We ran PBEsol+D3(BJ) on zinc-blende cadmium selenide (+1.6% (111) biaxial strain) and found that its theoretical band gap is 0.34 eV. Measurements on unstrained CdSe (zincblende, F-43m) find a band gap of 1.7 eV (300 K).
When A15 Nb$_{3}$Si [#223] is calculated with SCAN, the theoretical band gap is 0.00 eV. Measurements on it find a band gap of 0 eV (A15, a metal, no gap).